Computed values

Compound & Space group & System & Method & Remark & Result & experiment \\
\hline
(101) rubidium tetraperoxotantalate surface & I4̄2m & a half layer of Rb termination above O, from the bulk band edges & r2SCAN & - & surface electron affinity χ 0.16 eV & - \\
chlorogermane & Cmc2₁ & at the lattice parameters of SiH₃Cl & HSE06+D3 & - & mean nearest-neighbour distance 1.651 angstrom; average nearest-neighbor distance at the 3-coordinate Ge site 1.515 angstrom & - \\
(102) tungsten trioxide surface & P2₁/c & O termination above O and W, from the bulk band edges & r2SCAN & - & surface ionization energy 9.07 eV & - \\
Li₃Zn₂SbO₆ & C2/m & tungsten substituting for antimony (W_Sb) & r2SCAN with HSE06 band edges & - & zero-phonon line (ZPL) for hole capture at q = 0 3.50 eV; reorganisation energy λ for hole capture by a centre of charge 0 1.13 eV; average vibrational quantum for hole capture by a center of charge 0 74 meV; lower limit of the Huang-Rhys parameter for hole capture at q = 0 15.4; luminescence band maximum for radiative capture of a hole by the defect with charge 0 2.37 eV & - \\
TaSbO₄ & P1̄ & - & r2SCAN shifted to the HSE06 gap & - & refractive index n (λ → ∞) 2.23; high-frequency dielectric constant 4.96; refractive index n (λ = 589 nm) 2.31; long-wavelength birefringence 0.120; Δn(589 nm) 0.137; reciprocal dispersive power 21 & TaSbO4 (stibiotantalite, Pna21): refractive index 2.45 (at 589 nm, greatest principal value), size of the birefringence 0.08 (single crystal, at 589 nm) \\
silver bismuth telluride & R3̄m & - & r2SCAN+rVV10 & - & % change in a per 1% change in cell volume 0.31; percent change in lattice parameter c per 1% change in volume 0.38 & - \\
Ge₇Si₉ & Pm & phosphorus substituting for germanium (P_Ge), Wyckoff position 1b at (0.38, 0.5, 1.0), most favourable chemical potential limit for the defect & r2SCAN with HSE06 band edges & further charges may be stable & defect formation energy with EF halfway between the VBM and CBM 0.52 eV & - \\
CsRb₂TlCl₄ & I4/mmm & - & r2SCAN+D3(BJ)-ATM & - & electron effective mass m* 0.74 m₀ & - \\
P6/mmm scandium diboride (0001) deposited on 4H silicon carbide (0001)B, lattice match 3 & - & - & r2SCAN+rVV10 & this method failed a lab check: work of separation & ideal work of separation (W_sep) 5.87 J m⁻² & - \\
CsK2Sb & Fm-3m & Cs vacancy, in the growth that favours it most & r2SCAN+rVV10 with HSE06 band edges & further charges may be stable & E_f(q = -1, EF = E_VBM) 0.49 eV & - \\
MgSnO3 & P4mm & - & r2SCAN+rVV10 & - & V/N 13.5 Å³ per atom & - \\
Mo₃Te₂S₄ & P3m1 & - & r2SCAN+rVV10 & - & V/N 20.9 Å³ per atom & - \\
ScTaO4 & P2/m & neutral Sc vacancy, 24-atom cell, from the pure elements & r2SCAN-L & doubtful: it includes the strain energy of another functional's geometry & E_f 13.33 eV & - \\
CaRhPdSn & F4̄3m & - & r2SCAN & metallic, and in good metals electrons carry most of the heat & K/G 5.28; longitudinal sound velocity vL 4.10 km/s; shear sound velocity 1.59 km/s; average sound velocity 1.81 km/s; Debye temperature θD 204 K; amorphous limit of the lattice thermal conductivity 0.59 W/m·K & - \\
MgHgS₂ & P3m1 & - & PBEsol & doubtful & static dielectric constant ε0 11.8 & - \\
Ti₂Zr₃WC₃ & P3m1 & - & PBEsol & without LO-TO splitting & highest-frequency Γ mode without LO–TO splitting 637 cm-1 & - \\
AgGaTeS & Cc & - & r2SCAN+rVV10 and r2SCAN & - & ν of the strongest IR band 335 cm-1; absolute infrared intensity of the most intense band 281 km/mol; total infrared intensity 958 km/mol; maximum polar LO phonon wavenumber 364 cm-1 & - \\
melt-quenched amorphous Sn₃₃.₃₃O₆₆.₆₇ & - & niobium substituting for tin (Nb_Sn), averaged over sites & r2SCAN & the same calculation in HSE06 failed its lab check; a learned potential made the glass; only 1 of 6 sites gave a value & donor level (1+/0) above Ev 1.97 eV; acceptor level (0/1-) above Ev 1.94 eV; transition level (1+/1-) above Ev 1.95 eV & - \\
Ba₈In₈O₁₉ & Cm & - & r2SCANh & without LO-TO splitting & highest-frequency Γ mode without LO–TO splitting 662 cm-1 & - \\
Rb2AuAs & Cmcm & - & r2SCAN+rVV10 & - & modulus of rigidity 9.4 GPa; Young's modulus (Y) 24.6 GPa; transverse contraction ratio 0.32; ρ_calc 5.78 g/cm³; bulk modulus of elasticity 21.5 GPa; universal anisotropy index (5G_V/GR + KV/KR − 6) 2.3 & - \\
SrAm₂(PO₄)₂ & R3̄m & - & r2SCAN shifted to the HSE06 gap & - & ordinary refractive index at 589 nm 2.12; refractive index along the c axis at 589 nm 2.00 & - \\
Ba₂Pd₄CuGa₃ & P4̄m2 & - & r2SCAN & - & C11 106 GPa; C12 51.8 GPa; C13 70.7 GPa; C33 100 GPa; C44 24.9 GPa; C66 9.7 GPa & - \\
CuAl₃As₂Te₂ & P4̄m2 & - & r2SCAN & - & electron effective mass m* 0.38 m₀ & - \\
BiSb₂ & C2/m & - & r2SCAN+rVV10 & - & mean Bader charge on bismuth atoms 0.09 e; mean Bader charge on antimony atoms -0.04 e & - \\